DFT results

formula & symmetry & case & functional & remark & (0/-2) defect level above the top of the valence band [eV] \\
\hline
alpha-quartz GeO2 & P3121 & Ge vacancy & PBE0 & v_Ge can rearrange into a lower defect & 3.92 \\